Calculated properties

Cd₂Zn₂S₃Se (P4/mmm, no. 123) / r²SCAN / average DOS within approximately ±0.2 eV of the Fermi level: 0.123 states/eV per atom
Al₆PdCo₅ (Cmmm, no. 65) / PBEsol / power reflection coefficient at 589 nm: 46.86 % / refractive index at 589 nm: 2.495 / extinction coefficient at 589 nm: 2.562 / refractive index at 193 nm: 2.159 / extinction coefficient at 193 nm: 2.361